Calculated properties

r2SCAN+rVV10 predicts that Al2GeSe4 in R-3m, no. 166 has a cell volume V (hexagonal axes, Z = 3) of 517.0 Å³. DFT (LDA) gives InSbTe2 in C2/m, no. 12 a cell volume V of 570.5 Å³ and a number of formula units Z of 4. DFT (r2SCAN) gives PbLi3 in Fm-3m, no. 225 a cell volume V (Z = 4) of 297.1 Å³. DFT (r2SCAN) predicts that AgK4RbO2Te in P4/mmm, no. 123 has a cell volume V (9 atoms) of 276.7 Å³. DFT (r2SCAN) gives Y2YbLa2 in R-3m, no. 166 a cell volume V (hexagonal axes, Z = 3) of 540.5 Å³. rev-vdW-DF2 predicts that NbOBr2I in C2, no. 5 has a cell volume V of 550.9 Å³ and a number of formula units Z of 4. HSEsol gives PtNi5 in P4/mmm a cell volume V (Z = 1) of 68.88 Å³. DFT (r2SCAN) gives TaPbS3 in Pnma, no. 62 a cell volume V (20 atoms) of 442.4 Å³ and a volume per atom of 22.12 Å³. DFT (PBEsol) predicts that Ga7N2P3As2 in R3m, no. 160 has a cell volume V (hexagonal axes) of 765.7 Å³ and a number of formula units Z of 3. DFT (PBEsol) gives PdNiAgIn2 in P3m1 a cell volume V of 88.52 Å³ and a number of atoms in the cell of 5. PBE+D3(BJ) predicts that H16As3PF4 in Cm has a cell volume V (48 atoms) of 1189 Å³. TM predicts that SnLaSbO6 in P312, no. 149 has a cell volume V of 129.1 Å³, a number of formula units Z of 1 and a volume per atom of 14.34 Å³. vdW-DF-cx predicts that ordered Cd0.5Zn0.5Se in P3m1, no. 156 has a cell volume V of 104.1 Å³, a number of atoms in the cell of 4 and a volume per atom of 26.02 Å³. rev-vdW-DF2 gives Bi4SeSTe4 in Pm, no. 6 a cell volume V of 324.0 Å³, a number of formula units Z of 1 and a volume per atom of 32.40 Å³. SevenNet-0 (machine-learned potential) gives Ga6NiLa2 in Fm-3m, no. 225 a cell volume V of 717.5 Å³, a number of formula units Z of 4 and a volume per atom of 19.93 Å³. DFT (PBEsol) gives Sr3P4 in Fdd2, no. 43 a cell volume V of 1408 Å³ and a number of atoms in the cell of 56. PET-OMAD-S (machine-learned potential) predicts that magnesia in P6_3/m, no. 176 has a cell volume V of 172.5 Å³ and a number of atoms in the cell of 12. optB88-vdW gives Sn2InPtBa in Imm2, no. 44 a cell volume V of 276.4 Å³ and a number of atoms in the cell of 10. PET-OMat-S (machine-learned potential) predicts that wurtz-stannite CdCu2SiSe4 has a cell volume V (Z = 2) of 369.1 Å³. DFT (PBE) predicts that AuCaLiGe in F-43m, no. 216 has a cell volume V (Z = 4) of 305.4 Å³. DFT (PBE) gives FeScSi3 in Cmmm, no. 65 a cell volume V of 310.4 Å³ and a number of formula units Z of 4. r2SCAN+U predicts that CuMgTiNbO6 in R-3 has a cell volume V (hexagonal axes, Z = 6) of 648.0 Å³ and a volume per atom of 10.80 Å³. DFT (r2SCAN) gives monoclinic double perovskite FeCoLa2O6 a cell volume V of 231.8 Å³ and a number of formula units Z of 2. DFT (r2SCAN) predicts that AgGaGe2AsP3 in P1 has a cell volume V (Z = 1) of 170.6 Å³ and a volume per atom of 21.33 Å³. PET-OMat-S+D3(BJ) (machine-learned potential) gives alpha-AlF3 in R-3c a cell volume V (hexagonal axes) of 265.1 Å³ and a number of atoms in the cell of 24. DFT (r2SCAN) predicts that Ru4FeMnTi2 in P4/mmm, no. 123 has a cell volume V (Z = 1) of 110.8 Å³ and a volume per atom of 13.85 Å³. PET-OMAD-S (machine-learned potential) predicts that AlZnMg in Imma, no. 74 has a cell volume V (Z = 4) of 205.7 Å³. r2SCAN+D4 gives As2SO6 in P21212 a cell volume V (Z = 2) of 254.0 Å³. r2SCAN+rVV10 predicts that Cd3Cs2Te4 in P4_2/mcm, no. 132 has a cell volume V of 673.2 Å³, a number of atoms in the cell of 18 and a volume per atom of 37.40 Å³. r2SCAN+rVV10 gives As5N2S8Br5 in P1 a cell volume V (Z = 1) of 546.6 Å³. HSE06+D3 gives C4Cl6 in C2/m a cell volume V of 551.0 Å³, a number of formula units Z of 2 and a volume per atom of 27.55 Å³. DFT (PBE) predicts that LuAlTa2O8 in P2 has a cell volume V (12 atoms) of 139.3 Å³ and a volume per atom of 11.61 Å³.